DFT results

compound & space group & system & functional & remark & result & experiment \\
\hline
Sn$_{3}$La$_{5}$N & P6$_{3}$/mcm & - & r²SCAN & - & ρ 6.61 g/cc & - \\
melt-quenched amorphous Si–La–O–N (39.3 at.% Si, 2.5 at.% La, 9.9 at.% O and 48.3 at.% N) & - & - & r2SCAN+rVV10 & a learned potential made the glass & mass density 3.296 g/cc; elastic modulus 213.510 GPa; cation coordination number (mean) 4.220; avg. bond length 1.826 Å; formation energy E$_{f}$ -1.397 eV per atom & - \\
Ir$_{4}$Co$_{13}$B$_{2}$ & Cmmm & - & r²SCAN & - & ρ 12.00 g/cc; cohesive energy per atom 5.35 eV per atom; electronic DOS g(E$_{F}$) 0.73 per eV per atom & - \\
VTaGe$_{2}$ & P2$_{1}$ & no spin & r²SCAN & - & ρ 10.08 g/cc; cohesive energy per atom 5.36 eV per atom; electronic DOS g(E$_{F}$) 0.392 per eV per atom & - \\
In3Hf6N4 & P-6m2 & - & r²SCAN & - & ρ 11.88 g/cc; energy relative to competing phases 79 meV/atom; cohesive energy per atom 6.18 eV per atom; electronic DOS g(E$_{F}$) 0.54 per eV per atom & - \\
Ba4HfTi3O12 & I4mm & - & r²SCAN & - & ρ 6.64 g/cc & - \\
amorphous Sn52Ga23In19Zr6 oxide & - & - & r2SCAN+rVV10 & a learned potential made the glass & mass density 6.317 g/cc; elastic modulus 131 GPa; cation coordination number (mean) 5.67; avg. bond length 2.065 Å; formation energy E$_{f}$ -1.93 eV per atom & - \\
YBO2Se & Cmc21 & - & r2SCAN+rVV10 & - & ρ 3.65 g/cc; energy relative to competing phases 23 meV/atom; cohesive energy per atom 6.53 eV per atom & - \\
Zn$_{7}$WGe$_{8}$As$_{12}$P$_{4}$ & P1 & - & r²SCAN & - & ρ 5.30 g/cc; energy relative to competing phases 101 meV/atom; cohesive energy per atom 3.19 eV per atom & - \\
AlMo2(BO3)3 & P-3 & - & r2SCAN+U & - & ρ 4.66 g/cc; energy relative to competing phases 2 meV/atom & - \\
D03 AlFe$_{3}$ & - & - & OFR2 & - & ρ 7.01 g/cc; electronic DOS g(E$_{F}$) 0.80 per eV per atom & density 6.7 g/cm³ \\
Hf3ZrNi4Ga2Sb2 & C2 & - & HSE06 & - & ρ 9.799 g/cc; mean nearest-neighbor separation 2.544 Å; length of lattice vector a 8.420 Å; lattice constant b 11.89 Å; unit cell dimension c 5.954 Å; ∠(a, c) of the conventional cell 135.0 ° & - \\
melt-quenched amorphous In$_{31.2}$Zn$_{11}$O$_{57.8}$ & - & - & r2SCAN+rVV10 & a learned potential made the glass & mass density 6.61 g/cc & - \\
SnInNaO$_{4}$ & I$\bar{4}$ & - & r²SCAN & - & ρ 4.202 g/cc; mean nearest-neighbor separation 2.025 Å; length of lattice vector a 5.251 Å; unit cell dimension c 9.188 Å; mean bond length between the Sn site and its 4 nearest neighbours 1.957 Å & - \\
alpha-ThSi2-type LaSi$_{2}$ & - & - & r²SCAN & - & ρ 4.94 g/cc; cohesive energy per atom 5.13 eV per atom; electronic DOS g(E$_{F}$) 0.445 per eV per atom & density 5.14 g/cm³ (X-ray) \\
melt-quenched amorphous Si$_{24.8}$Ca$_{12.8}$O$_{62.4}$ & - & - & r2SCAN+rVV10 & a learned potential made the glass & mass density 2.67 g/cc & - \\